{"formula": "O₂P", "sg": "Pnma", "xc": "r²SCAN+rVV10", "elastic shear modulus [GPa]": 38, "elastic modulus [GPa]": 90}
{"formula": "NdGa₂(0001) [P6/mmm] grown on W(111) [Pm-3n]", "xc": "r²SCAN+rVV10", "work of separation per unit area [J m⁻²]": 4.63, "shortest interatomic distance across the interface [angstrom]": 2.66, "interfacial contact potential [eV]": 0.109}
{"formula": "LiNdO₄Ti", "sg": "P4/nmm", "xc": "GW (G0W0@r²SCAN)", "remark": "4f levels left out", "theoretical band gap Eg [eV]": 4.5}
{"formula": "ordered PtGa₀.₅Al₁.₅", "sg": "Pmc2₁", "xc": "DFT (r2SCAN)", "main component Vzz of the EFG tensor at Ga [×10²¹ V/m²]": -3.42, "EFG asymmetry parameter η at the Ga site": 0.55, "Ga NQCC (absolute value) [MHz]": 14.1, "frequency of the uppermost Ga NQR line [MHz]": 7.43}
{"formula": "Ga2Ge2O7", "sg": "Fd-3m", "xc": "hybrid DFT (HSE06)", "formation energy [eV atom⁻¹]": -1.6}
{"formula": "SrRuB", "sg": "P4/nmm", "xc": "DFT (r2SCAN)", "maximum phonon energy [meV]": 86}
{"formula": "beta-SV₃", "xc": "DFT (r2SCAN)", "nearest-neighbour V–S distance [angstrom]": 2.35}
{"formula": "AlNi₄PPd", "sg": "P4/mmm", "xc": "DFT (r2SCAN)", "⟨V_Bader⟩(Ni) [Å3]": 11.8, "⟨V_Bader⟩(Pd) [Å3]": 17.7, "⟨V_Bader⟩(Al) [Å3]": 5.8, "⟨V_Bader⟩(P) [Å3]": 12.5}
{"formula": "Se₂TeTl₄", "sg": "Cmcm", "xc": "r²SCAN+rVV10", "density of electronic states at εF [per eV per atom]": 0.13}
{"formula": "Cd₂I₆Sn₂Te", "sg": "P-3m1", "xc": "r²SCAN+rVV10", "elastic shear modulus [GPa]": 9, "elastic modulus [GPa]": 24}
{"formula": "Ag₂Al₄CuIr", "sg": "P3m1", "case": "ε = +1.6% along [11-20], all other strain components zero", "xc": "PET-MAD-S 1.6 (machine-learned potential)", "E_strained − E_unstrained [meV atom⁻¹]": 2.521, "axial stress under uniaxial loading (tensile positive) [GPa]": 3.120}
{"formula": "GeNb₃S₆", "sg": "P6₃/mcm", "xc": "r²SCAN with spin–orbit coupling", "remark": "The undoped crystal's own electrons and holes change the coefficient by 10 μV/K or more up to 10²¹ per cm³ at 300 K, up to 10²¹ at 600 K and up to 10²¹ at 900 K, and the second set's often at heavier doping and lower temperature too. Those values hang on the overlap, and on giving electrons and holes the same relaxation time. r2SCAN can close a real gap. HSE06 gives these bands no gap", "ni at 300 K [per cm³]": 3.1e+21, "ni at 600 K [per cm³]": 3.1e+21, "ni at 900 K [per cm³]": 3.1e+21}